Computed values

| Formula | Symmetry | System | Method | Remark | Result | expt. |
|---|---|---|---|---|---|---|
| Ce-Ni-Os compound Ce<sub>2</sub>Ni<sub>3</sub>Os | R-3m | - | r²SCAN | - | mean interband ε2 from 800 to 2500 nm 58 | - |
| (Ti<sub>0.55</sub>Ge<sub>0.45</sub>)O<sub>2</sub> glass | - | - | r²SCAN+rVV10 | a learned potential made the glass | density 3.949 g/cm³; Young's modulus 87.652 GPa; mean coordination of the cations 4.860; mean bond length 1.855 Å; formation energy -2.566 eV/atom | - |
| LaIr6Ge4 | P-6m2 | - | r²SCAN | - | mean Bader basin volume (La) 19.0 Å³; mean Bader basin volume (Ir) 18.1 Å³; mean Bader basin volume (Ge) 12.1 Å³ | - |
| SrWN<sub>3</sub> (strontium tungsten nitride) | P1 | holes | HSE06 + spin-orbit coupling | - | Seebeck coefficient at 600 K (doping 1e+18 per cm³) 743 μV/K; Seebeck coefficient at 600 K (doping 1e+19 per cm³) 545 μV/K; Seebeck coefficient at 600 K (doping 1e+20 per cm³) 347 μV/K; Seebeck coefficient at 600 K (doping 1e+21 per cm³) 152 μV/K | - |
| R-Nb<sub>2</sub>O<sub>5</sub> | - | - | G0W0+BSE | - | binding energy of the lowest direct exciton 0.983 eV; refractive index at 589 nm with excitons 2.250 | Nb2O5 (B, C2/c): refractive index 2.64 (at 632.8 nm) |
| tetragonal LaOF | P4/nmm | - | r²SCAN | - | static dielectric constant 14.2 | - |
| R3c BiFeO3(11-20) on P42/mnm SnO2(100) | - | - | r²SCAN+rVV10 | - | shortest distance across 1.96 Å | - |
| Ca-Pd-Al compound Ca<sub>2</sub>Pd<sub>4</sub>Al<sub>3</sub> | Cmce | - | r²SCAN | - | states at the Fermi level 0.39 per eV per atom | - |
| ZrPdAuAl | P63mc | - | r²SCAN | - | states at the Fermi level per eV per atom of its element (Zr 4d) 1.22; states at the Fermi level per eV per atom of its element (Pd 4d) 0.38; states at the Fermi level per eV per atom of its element (Au 5d) 0.19; states at the Fermi level per eV per atom of its element (Al 3p) 0.57 | - |
| Sb<sub>3</sub>Se<sub>4</sub> | C2/m | - | r²SCAN+rVV10 | - | mean Bader basin volume (Sb) 24.1 Å³; mean Bader basin volume (Se) 32.4 Å³ | - |
| Ag3SiSe4 | I-42m | - | r²SCAN+rVV10 | - | colour CIELAB (L*) 47; colour CIELAB (a*) -3; colour CIELAB (b*) -12; colour CIELAB (C*) 13 | - |
| AgCoRuF6 | P-31c | - | r²SCAN+U | - | mean Bader basin volume (Ag) 20.2 Å³; mean Bader basin volume (Co) 9.5 Å³; mean Bader basin volume (Ru) 12.5 Å³; mean Bader basin volume (F) 14.2 Å³ | - |
| HfZrTiSSe<sub>5</sub> | P1 | - | r²SCAN+D3(BJ) | - | mean distance from Ti to its 6 nearest neighbours 2.557 Å | - |
| Fr<sub>3</sub>As (francium arsenide) | P6<sub>3</sub>/mmc | (0001) surface, 11.3 Å slab | HISS | doubtful: it includes the strain energy of another functional's geometry | surface energy 0.14 J/m² | - |
| NaPtAlO<sub>4</sub> (sodium platinum aluminum oxide) | Imma | - | r²SCAN+rVV10 | - | shear modulus 77 GPa; Young's modulus 201 GPa | - |
| Ti-Ag compound TiAg<sub>2</sub> | P6/mmm | (10-11) surface, 6.7 Å slab | PBEsol | - | surface energy 1.42 J/m² | - |
| PtAsS | Pmn21 | - | r²SCAN | - | formation energy -0.44 eV per atom | - |
| Pt-Cu-Ag-Au compound PtCuAgAu | P4mm | - | r²SCAN | - | plasma frequency 6.84 eV; rms Fermi velocity 9.34 ×10⁵ m/s; resistivity times mean free path 10.0 ×10⁻¹⁶ Ω m²; lowest plasma frequency 6.05 eV; highest plasma frequency 7.21 eV; resistivity times mean free path along best axis 8.69 ×10⁻¹⁶ Ω m² | - |
| Au6LiAg | Cmmm | +1.5% uniaxial strain along [010] | HSE03+SOC | - | volume 17.0 Å³ per atom | - |
| ScRuGe (scandium ruthenium germanide) | P-62m | - | r²SCAN | - | volume 16.1 Å³ per atom | - |
| RbSr<sub>2</sub>TaO<sub>5</sub> (rubidium strontium tantalum oxide) | Immm | - | HSE06 | - | calculated smallest direct gap 5.046 eV; shear modulus (Hill average) 54.94 GPa; Young's modulus (Hill average) 140.1 GPa; Poisson's ratio (Hill average) 0.275; longitudinal speed of sound in a polycrystal 5.435 km/s; transverse speed of sound in a polycrystal 3.028 km/s | - |
| Sr<sub>2</sub>LaIrO<sub>6</sub> (strontium lanthanum iridium oxide) | R-3 | for T = 300 K | r²SCAN | - | lattice thermal conductivity (a) 2.0 W/(m K); lattice thermal conductivity (b) 2.0 W/(m K); lattice thermal conductivity (c) 1.7 W/(m K) | - |
| Sb<sub>2</sub>Se | P2<sub>1</sub>/m | - | r²SCAN+rVV10 | - | permittivity at 633 nm (ε1) 16; permittivity at 633 nm (ε2) 23 | - |
| CuGa<sub>2</sub>AsS<sub>2</sub> | I-4m2 | - | r²SCAN | signs depend on the cell's orientation | piezoelectric strain coefficient (d15) 0.1 pC/N; piezoelectric strain coefficient (d31) -0.7 pC/N | - |
| Ta-Fe-Ru-Zn compound TaFeRuZn | F-43m | - | r²SCAN | - | plasma frequency 2.00 eV; rms Fermi velocity 2.56 ×10⁵ m/s; resistivity times mean free path 36.8 ×10⁻¹⁶ Ω m² | - |
| tetragonal SrSnO<sub>3</sub> | - | O self-interstitial (O<sub>i</sub>), at the chemical potential limit most favorable to the defect | r²SCAN with HSE06 band edges | further charges may be stable | formation energy with Fermi level in mid gap 2.62 eV | - |
| K3NiO2 | P42/mnm | - | HSE06 | - | net magnetic moment 0.17 μB per atom | - |
| Rb<sub>2</sub>In<sub>2</sub>B<sub>2</sub>P<sub>4</sub>O<sub>16</sub>(OH)<sub>2</sub> | P-1 | - | r²SCAN | - | field gradient Vzz (Rb) -2.66 ×10²¹ V/m²; field gradient's asymmetry (Rb) 0.99; quadrupole coupling size (Rb) 8.59 MHz; highest NQR line (Rb) 4.95 MHz; field gradient Vzz (In) 2.28 ×10²¹ V/m²; field gradient's asymmetry (In) 0.61 | - |
| Cs<sub>2</sub>KNbPo<sub>4</sub> | I-42m | - | r²SCAN+rVV10 shifted to the HSE06 gap | - | refractive index at long wavelengths 2.52; electronic permittivity 6.37; refractive index at 589 nm 3.08; birefringence at long wavelengths 0.032; birefringence at 589 nm 0.046; onset of direct absorption at 1 per μm 1.54 eV | - |
| Sr<sub>3</sub>Ga<sub>2</sub>O<sub>6</sub> (strontium gallium oxide) | I4/mmm | ion: Cu, by: interstitial, directions: 1 | a search for hops corrected in HSE06 (with a learned potential, which alone relaxed some or all structures) | - | migration barrier for interstitial Cu along the easiest path, by HSE06 0.355 eV | - |
| CdCN<sub>2</sub> | R-3m | (11-20) in-plane biaxial strain of +1.6%, no out-of-plane cell relaxation | DD-RSH-CAM | - | calculated band gap 4.26 eV | - |
| Li<sub>3</sub>Mg<sub>2</sub>ReO<sub>6</sub> (lithium magnesium rhenium oxide) | C2/m | - | r²SCAN | - | energy above hull 47 meV/atom; cohesive energy 5.04 eV/atom; density 5.27 g/cm³; formation energy with spin-orbit coupling -2.313 eV/atom | - |